Q: What does r2SCAN give for SrBe2(PO4)2 [P21/c]?
A: The bulk/shear modulus ratio is 1.68, the P-wave velocity VP is 6.86 km s⁻¹, the vt is 3.95 km s⁻¹, the mean sound speed is 4.39 km s⁻¹, the Debye characteristic temperature is 577 K and the glass limit of κ_lat is 1.6 W/mK.

Q: What does r2SCAN give for Sc2VRu5B2 [P4/mbm] (remark: metallic, and in good metals electrons carry most of the heat)?
A: The bulk/shear modulus ratio is 2.10, the P-wave velocity VP is 6.77 km s⁻¹, the vt is 3.65 km s⁻¹, the mean sound speed is 4.08 km s⁻¹, the Debye characteristic temperature is 516 K and the glass limit of κ_lat is 1.4 W/mK.

Task: estimate the r2SCAN result for La4O3N2 [C2/m].
Answer: bulk/shear modulus ratio 2.45, P-wave velocity VP 4.86 km s⁻¹, vt 2.50 km s⁻¹, mean sound speed 2.80 km s⁻¹, Debye characteristic temperature 310 K and glass limit of κ_lat 0.76 W/mK

Task: estimate the r2SCAN result for Ti5RhPt2 [P-4m2] (remark: metallic, and in good metals electrons carry most of the heat).
Answer: bulk/shear modulus ratio 2.33, P-wave velocity VP 5.49 km s⁻¹, vt 2.86 km s⁻¹, mean sound speed 3.20 km s⁻¹, Debye characteristic temperature 384 K and glass limit of κ_lat 1.0 W/mK